LuOI in P4/nmm by r²SCAN+D4 -> conventional cell volume (Z = 2) 137.6 Å³